Computed values

trigonal Eu₃P₆O₆N₈ (space group No. 147) | DFT-r2SCAN | energy separation between the spin-up and spin-down valence band maxima: 3.50 eV | spin splitting between the conduction band edges: 0.42 eV
orthorhombic Cs₂TlUCl₆ (space group No. 59) | r²SCAN+U | energy separation between the spin-up and spin-down valence band maxima: 2.58 eV | spin splitting between the conduction band edges: 0.17 eV
Rb2Ni(SeO4)2·6H2O (space group P21/c) | r²SCAN+U | energy separation between the spin-up and spin-down valence band maxima: 0.33 eV | spin splitting between the conduction band edges: 0.01 eV
SrYb2O4 (space group Pnma) | DFT-r2SCAN | energy separation between the spin-up and spin-down valence band maxima: 0.51 eV | spin splitting between the conduction band edges: 3.04 eV